Formula & Method & Cell volume (8 atoms) [Å³] \\
\hline
Ti$_2$InC MAX phase & LAK & 123.8 \\